Simulation summary

Calculations on AuCu₄Pd in F-43m with DFT-r2SCAN yield a lowest optical phonon at the zone centre (negative if imaginary) of 61.88 cm⁻¹.
Calculations on chalcopyrite-type CuPN₂ (+0.8% [001] uniaxial strain) with DFT-PBEsol yield a lowest optical phonon at the zone centre (negative if imaginary) of 119.4 cm⁻¹, a mean lattice thermal conductivity at 300 K of 15.69 W/(m K), a lattice thermal conductivity across the c axis at 300 K of 14.38 W/(m K), a lattice thermal conductivity along the c axis at 300 K of 18.30 W/(m K) and a mean lattice thermal conductivity at 300 K with a single isotope of each element of 15.76 W/(m K).
With DFT-HSE06, we obtain for pyrite-type SnO2 in Pa-3 (+1% uniaxial strain along [111]) a lowest optical phonon at the zone centre (negative if imaginary) of 114.5 cm⁻¹.
Calculations on Ra2MgSeO6 in Fm-3m with DFT-r2SCAN yield a lowest optical phonon at the zone centre (negative if imaginary) of 111.2 cm⁻¹.
Calculations on Mo₂BP in P6₃/mmc with DFT-HSE06 yield a lowest optical phonon at the zone centre (negative if imaginary) of 132.5 cm⁻¹.
With DFT (LDA), we obtain for 1T-titanium disulphide in P-3m1 (+2.4% [1-100]/[11-20] shear strain) a lowest optical phonon at the zone centre (negative if imaginary) of 178.8 cm⁻¹.
With HSE06+D3, we obtain for alpha-diarsenic tritelluride in C2/m ((001) biaxial strain, ε∥ = +2%, ε⊥ = 0) a lowest optical phonon at the zone centre (negative if imaginary) of 35.61 cm⁻¹.
With DFT-r2SCAN, we obtain for B1 zinc monoxide (-1% [001] uniaxial strain) a lowest optical phonon at the zone centre (negative if imaginary) of 225.6 cm⁻¹.
Calculations on Mg₂LaTaO₆ in R-3 with CAM-B3LYP yield a lowest optical phonon at the zone centre (negative if imaginary) of 82.71 cm⁻¹.
Calculations on SbPO₄ (antimony orthophosphate) in Cmcm with r²SCAN+D3(BJ) yield a lowest optical phonon at the zone centre (negative if imaginary) of -41.20 cm⁻¹, a mean electronic relative permittivity of 3.739 and a long-wavelength refractive index (mean over directions) of 1.934.
With DFT-PBEsol, we obtain for Pt3Al in Pm-3m (-0.75% uniaxial strain along [111]) a lowest optical phonon at the zone centre (negative if imaginary) of 102.4 cm⁻¹.
With SOGGA, we obtain for GeSi10C in P3m1 (-2% biaxial strain in the (0001) plane) a lowest optical phonon at the zone centre (negative if imaginary) of 60.13 cm⁻¹.
With DFT-HSE06, we obtain for Zr₅Li in P4/mmm a lowest optical phonon at the zone centre (negative if imaginary) of 53.76 cm⁻¹.
Calculations on Ca2MgN2 in C2/m with MACE-MPA-0 (machine-learned potential) yield a lowest optical phonon at the zone centre (negative if imaginary) of 139.4 cm⁻¹.
Calculations on MgSc₂Pd₃ in P4/mmm (+3.6% [110] uniaxial strain) with DFT-HSE06 yield a lowest optical phonon at the zone centre (negative if imaginary) of 73.44 cm⁻¹.
Calculations on Sc₃Ni₂Zn in P4/mmm (-1.2% biaxial strain parallel to (100)) with PET-OMat-S (machine-learned potential) yield a lowest optical phonon at the zone centre (negative if imaginary) of 88.78 cm⁻¹.
With PET-OMat-S (machine-learned potential), we obtain for WMoIrCo in Pmmm a lowest optical phonon at the zone centre (negative if imaginary) of 113.4 cm⁻¹.
Calculations on delafossite PtCoO₂ with DFT-HSE06 yield a lowest optical phonon at the zone centre (negative if imaginary) of 170.2 cm⁻¹.
With DFT-PBEsol, we obtain for Ta₇Mo in Cmmm a lowest optical phonon at the zone centre (negative if imaginary) of 97.51 cm⁻¹.
Calculations on In4BAs5 in R3m (on the lattice of In4BSb5) with PET-OMat-S (machine-learned potential) yield a lowest optical phonon at the zone centre (negative if imaginary) of -47.56 cm⁻¹.
Calculations on W₃Nb in Cmcm with PET-OMAD-S (machine-learned potential) yield a lowest optical phonon at the zone centre (negative if imaginary) of 137.4 cm⁻¹.
With DFT-r2SCAN, we obtain for MgZnSSe in P-4m2 a lowest optical phonon at the zone centre (negative if imaginary) of 57.44 cm⁻¹, a mean electronic relative permittivity of 4.888, a long-wavelength refractive index (mean over directions) of 2.211 and a birefringence (extraordinary less ordinary index) of -0.033.
Calculations on Sn₅Ge₄Si₃ in P3m1 with PET-OMat-S (machine-learned potential) yield a lowest optical phonon at the zone centre (negative if imaginary) of 26.49 cm⁻¹.
Calculations on YCo2SiAs in I4mm (on the lattice of YCo2SiP) with DFT-PBEsol yield a lowest optical phonon at the zone centre (negative if imaginary) of 186.3 cm⁻¹.